We ran GGA-PBEsol on MgHg2ZnTe4 [R3m] (R3m order with 30% unlike pairs) and found that its energy relative to the R3m ordering with 40% unlike pairs is -0.048 meV per atom.